Calculations on Mn2InSbO6 (space group R3) with r²SCAN+U yield a cell volume (hexagonal axes, 30 atoms) of 357.9 Å³ and a volume per atom of 11.93 Å³.
Calculations on Cu2Au2Ag (space group C2/c) with r²SCAN yield a unit cell volume (Z = 4) of 303.4 Å³ and a volume per atom of 15.17 Å³.
Calculations on Sc4Pd5In (space group P4/mmm, #123) with PBEsol yield a cell volume (Z = 1) of 173.8 Å³.
Calculations on NaMn2MoF8 (space group Cmmm, #65) with r²SCAN+U yield a cell volume (Z = 2) of 325.9 Å³ and a volume per atom of 13.58 Å³.